First-principles data

At the hybrid DFT (HSE06) level, Mg on Si's site next to S on O's site in alpha-quartz SiO2 [P3221] (remark: the host may rearrange around Mg_Si(0)) shows a binding energy Eb for Mg_Si^0 + S_O^0 ⇌ (Mg_Si–S_O)^0 (positive if bound) of 4.00 eV.

According to DFT (r2SCAN), Mg on Hf's site next to W on Hf's site in monoclinic HfO2 [P21/c] has a binding energy Eb for Mg_Hf^2- + W_Hf^2+ ⇌ (Mg_Hf–W_Hf)^0 (positive if bound) of 1.15 eV, a binding energy Eb for Mg_Hf^2- + W_Hf^+ ⇌ (Mg_Hf–W_Hf)^- (positive if bound) of 0.67 eV, a binding energy Eb for Mg_Hf^2- + W_Hf^0 ⇌ (Mg_Hf–W_Hf)^2- (positive if bound) of 0.16 eV and a binding energy Eb for Mg_Hf^2- + W_Hf^- ⇌ (Mg_Hf–W_Hf)^3- (positive if bound) of -0.27 eV.

At the hybrid DFT (HSE06) level, H at an interstitial site neighboring an Y dopant on a Hf site in ordered Hf0.5Zr0.5O2 [Pc] (ordered alloy) shows a binding energy Eb for EF = Ev + Eg/2 (positive if bound) of 0.24 eV, a binding energy Eb for n-type limit, EF = Ec (positive if bound) of 0.22 eV and a binding energy Eb for neutral pair from neutral constituents (positive if bound) of 4.89 eV.

At the DFT (r2SCAN) level, a native Ga interstitial neighboring a S dopant on an O site in monoclinic Ga2O3 shows a binding energy Eb for S_O^0 + Ga_i^+ ⇌ (S_O–Ga_i)^+ (positive if bound) of 0.20 eV.

According to PBE0, C on Al's site next to N on O's site in alpha-Al2O3 [R-3c] (remark: C_Al–N_O(-4) has rearranged away from the named sites; C_Al–N_O(-4) may not be converged; the host may rearrange around C_Al–N_O(-4); the host may rearrange around C_Al(-3)) has a binding energy Eb for C_Al^3- + N_O^- ⇌ (C_Al–N_O)^4- (positive if bound) of -0.42 eV.